Calculated properties

Calculations on AuSF (C2/m) with r2SCAN+D3(BJ) yield a volume per atom of 18 Å3/atom.